r2SCAN meta-GGA gives Ta3V2W (Cmmm) a total spin moment of 0.00 μB/formula unit.
r2SCAN meta-GGA predicts that Gd$_{2}$CoAl$_{4}$Ge$_{2}$ (I4/mmm) (remark: other calculations of this phase find no net moment) has a total spin moment of 14.30 μB/formula unit.
r2SCAN meta-GGA predicts that SrCu$_{2}$O$_{4}$ (Fmmm) has a total spin moment of 0.00 μB/formula unit.
r2SCAN+rVV10 gives Pt$_{3}$Bi$_{2}$Sb (P6$_{3}$/mmc) a total spin moment of 0.00 μB/formula unit.
r2SCAN+rVV10 predicts that C4Cl6 (C2) has a total spin moment of 0.00 μB/formula unit.
r2SCAN meta-GGA gives RbLiSi$_{2}$O$_{5}$ (Cc) a total spin moment of 0.00 μB/formula unit.
r2SCAN meta-GGA gives Sm2O3 (R-3c) (remark: 4f moments left out) a total spin moment of 0.00 μB/formula unit.
r2SCAN meta-GGA predicts that Mn2Fe3Pt2Ni (Pmm2) (remark: not the ground state) has a total spin moment of 18.71 μB/formula unit.
r2SCAN meta-GGA predicts that Y$_{3}$Rh$_{2}$Cd$_{3}$ (P-62m) has a total spin moment of 0.00 μB/formula unit.
r2SCAN+rVV10 gives PbCrO4 (Pnma) a total spin moment of 0.00 μB/formula unit.
r2SCAN+U predicts that NaBa$_{7}$Fe$_{2}$Ti$_{3}$Nb$_{3}$O$_{24}$ (R3m) has a total spin moment of 0.00 μB/formula unit.
r2SCAN meta-GGA predicts that LuBiMg$_{2}$O$_{6}$ (R3) has a total spin moment of 0.00 μB/formula unit.